Computed values

Al4(P2S6)3(201) (C2), outermost layer 2 S (out of 3 S), subsurface P, 3 S, Al, S (out of 3 S) and P by r2SCAN+rVV10 -> average surface stress (fxx + fyy)/2 (positive in tension) 0.0 N/m